DFT-r2SCAN predicts that InN (P-6m2, #187) has a volume of the unit cell (2 atoms) of 26.12 Å³ and a volume per atom of 13.06 Å³. DFT-HSE06 gives FePdCu2 (P4mm, #99) a conventional cell volume of 52.88 Å³ and a number of atoms in the cell of 4. DFT-r2SCAN gives LaPtGa2Al4 (P4/mmm, #123) a unit cell volume (Z = 1) of 151.1 Å³. DFT-PBEsol gives Ba5Sb2OTe (P4/mmm, #123) a unit cell volume (9 atoms) of 334.0 Å³. DFT (LDA) gives Li2Ga2Se3Te (P3m1, #156) a unit cell volume (8 atoms) of 179.1 Å³. r²SCAN+rVV10 gives C6H2Br2Cl3NO (P21/c, #14) a volume of the conventional unit cell (60 atoms) of 1016 Å³ and a volume per atom of 16.94 Å³. DFT-HSE06 gives ScIr2Hf (Fm-3m, #225) a cell volume (Z = 4) of 271.2 Å³ and a volume per atom of 16.95 Å³. HSE03 gives Sr2InBi5 (Cmmm) a unit-cell volume of 503.1 Å³ and a number of formula units Z of 2.